Computed values

Q: What does r2SCAN give for dilute-limit W incorporation in hexagonal Ru7Mo in P-6m2 (remark: it replaces Mo)?
A: The enthalpy of solution at saturation is 0.00 eV and the ΔV is 0.3 Å³ per solute atom.

Q: What does r2SCAN give for a dilute O solute on C's site in Dy5Ge3C in P63/mcm (remark: Another defect let the crystal relax to a form that is 6 meV per atom lower, so the crystal may be unstable, though in a metal so small a gain may come from the sampling of k-points)?
A: The enthalpy of solution at saturation is -0.40 eV and the ΔV is -8.8 Å³ per solute atom.

Task: estimate the r2SCAN result for dilute-limit Ag incorporation in C16 copper dialuminide (remark: it replaces Cu).
Answer: enthalpy of solution at saturation 0.60 eV, ΔV 9.0 Å³ per solute atom and binding energy E_b of the most strongly bound adjacent solute–vacancy pair 0.23 eV

Q: What does r2SCAN give for dilute-limit Au incorporation in AuCu3-type Tl3Y in Pm-3m (remark: it replaces Tl)?
A: The enthalpy of solution at saturation is 0.60 eV and the ΔV is -10.4 Å³ per solute atom.

Task: estimate the r2SCAN+rVV10 result for dilute-limit W incorporation in cubic Tb4Sb3 in I-43d (remark: it replaces Sb).
Answer: enthalpy of solution at saturation 2.04 eV and ΔV -0.3 Å³ per solute atom

Task: estimate the r2SCAN result for a dilute Ta solute in Nb3Al2C in P4132 (remark: it replaces Nb).
Answer: enthalpy of solution at saturation 0.11 eV and ΔV -0.5 Å³ per solute atom

Q: What does r2SCAN give for dilute-limit Cu incorporation in AlB2-type scandium diboride in P6/mmm (remark: it replaces Sc)?
A: The enthalpy of solution at saturation is 1.05 eV and the ΔV is -4.7 Å³ per solute atom.

Q: What does r2SCAN give for dilute-limit W incorporation in cubic AlFeCo2 in Fm-3m (remark: it replaces Fe)?
A: The enthalpy of solution at saturation is 0.26 eV, the ΔV is 6.7 Å³ per solute atom and the μ_solute is -0.1 Bohr magnetons.

Q: What does r2SCAN give for dilute-limit As incorporation in orthorhombic Ru2BaGe2 in Fddd (remark: it replaces Ge)?
A: The enthalpy of solution at saturation is 0.00 eV and the ΔV is -1.1 Å³ per solute atom.

Q: What does r2SCAN give for dilute-limit Rh incorporation in orthorhombic dinickel silicide (Ni2Si) in Pnma (remark: it replaces Ni)?
A: The enthalpy of solution at saturation is 0.21 eV and the ΔV is 4.2 Å³ per solute atom.

Task: estimate the r2SCAN result for dilute-limit Cu incorporation in hexagonal SnRhSm in P-62m (remark: it replaces Rh).
Answer: enthalpy of solution at saturation 0.10 eV and ΔV 0.5 Å³ per solute atom

Task: estimate the r2SCAN result for dilute-limit Nb incorporation in hexagonal Ru3Co in P-6m2 (remark: it replaces Co).
Answer: enthalpy of solution at saturation -0.22 eV, ΔV 6.2 Å³ per solute atom and μ_solute -0.1 Bohr magnetons

Q: What does r2SCAN give for dilute B(Ge) in C49 hafnium digermanide?
A: The enthalpy of solution at saturation is 1.50 eV and the ΔV is -12.0 Å³ per solute atom.

Task: estimate the r2SCAN result for dilute-limit Si incorporation in monoclinic Ga4Ca in C2/m (remark: it replaces Ga).
Answer: enthalpy of solution at saturation 0.46 eV and ΔV -0.7 Å³ per solute atom

Task: estimate the r2SCAN result for dilute-limit Cu incorporation in Heusler SnPd2Y (remark: it replaces Y).
Answer: enthalpy of solution at saturation 0.39 eV and ΔV -11.1 Å³ per solute atom

Q: What does r2SCAN give for a dilute Sn solute in Heusler Co2MnSi in Fm-3m (remark: it replaces Si)?
A: The enthalpy of solution at saturation is 0.58 eV and the ΔV is 9.1 Å³ per solute atom.

Q: What does r2SCAN give for dilute-limit Au incorporation in L10 PtNi (remark: it replaces Pt)?
A: The enthalpy of solution at saturation is 0.36 eV and the ΔV is 2.4 Å³ per solute atom.